Calculated properties

When Bi vacancy in Ca2Bi2Se5 (P-3m1) is calculated with r2SCAN+rVV10 with HSE06 band edges (remark: further charges may be stable), the luminescence band width at 300 K for capture of a hole by the defect with charge 0 is 0.39 eV.